Crystal	Symmetry	Theory	Remark	Result
chromium titanium niobium nitride (CrTiNbN₃)	No. 156	PET-OMat-S (machine-learned potential)	-	unit cell volume 58.69 Å³; number of atoms in the cell 6; volume per atom 9.782 Å³
SnGe15	P3m1	PBEsol	-	unit cell volume 376.4 Å³; number of formula units Z 1
CaNPb₂Sb	No. 123	LDA	-	unit cell volume (Z = 1) 115.5 Å³; volume per atom 23.10 Å³
hexagonal WO3	P6/mmm	r2SCAN	-	unit cell volume 179.6 Å³; number of atoms in the cell 12
Mg-Pt-Cu compound MgPtCu₂	No. 123	r2SCAN	-	unit cell volume (4 atoms) 54.16 Å³
silver tantalum oxide (AgTa₃O₈)	No. 72	r2SCAN	-	unit cell volume 532.8 Å³; number of atoms in the cell 48; volume per atom 11.10 Å³
K2BaSrI6	C2/m	PET-OMat-S (machine-learned potential)	-	unit cell volume 963.1 Å³; number of formula units Z 2
ordered PbGe₀.₇₅Sn₀.₂₅	No. 8	PBEsol	-	unit cell volume (16 atoms) 478.2 Å³; volume per atom 29.89 Å³
Au-Cu compound Au₇Cu₂	No. 12	BEEF-vdW	-	unit cell volume (Z = 2) 312.1 Å³
Ta4NbMo5	P4/mmm	r2SCAN	-	unit cell volume (10 atoms) 166.5 Å³
indium antimonide (In₃Sb)	No. 25	PET-OMAD-S (machine-learned potential)	doubtful: it relaxed to a cell whose proportions differ from the given one's by over 8%	unit cell volume (4 atoms) 104.5 Å³; volume per atom 26.12 Å³
magnesium mercury oxide (MgHgO₂)	No. 156	PBE	-	unit cell volume 240.2 Å³; number of formula units Z 4; volume per atom 15.01 Å³
Br₄Cl₂LuY	No. 5	r²SCAN+D3(BJ)	-	unit cell volume (Z = 2) 525.0 Å³; volume per atom 32.81 Å³
Y-Ag compound YAg₃	No. 139	r2SCAN	-	unit cell volume (Z = 2) 161.0 Å³
calcium zinc telluride (CaZnTe₂)	No. 162	PET-OMat-S (machine-learned potential)	-	unit cell volume (12 atoms) 349.4 Å³; volume per atom 29.11 Å³
Mo-Cr compound Mo₄Cr₃	No. 139	r²SCAN+rVV10	-	unit cell volume (Z = 2) 193.3 Å³
AsGaInN	No. 160	r2SCAN	-	unit cell volume (hexagonal axes, 24 atoms) 457.9 Å³
lanthanum iridium germanide (LaIrGe)	No. 109	r2SCAN	-	unit cell volume 272.6 Å³; number of formula units Z 4
Al₄BiPSb₂	No. 121	PBEsol	-	unit cell volume (32 atoms) 876.7 Å³
Pt-Li compound PtLi₈	No. 139	PET-OMat-S (machine-learned potential)	-	unit cell volume (Z = 2) 305.4 Å³; volume per atom 16.97 Å³
ordered Sn₀.₅Si₀.₅O₂	No. 65	rigid-ion Morse (force field)	-	unit cell volume (12 atoms) 121.0 Å³
AlIn₇N₄P₄	No. 156	r2SCAN	-	unit cell volume 315.2 Å³; number of formula units Z 1
Au2Bi	Fd-3m	PBE	-	unit cell volume (Z = 8) 527.6 Å³
SeSr₆Te₅	No. 12	PBEsol	-	unit cell volume 839.3 Å³; number of atoms in the cell 24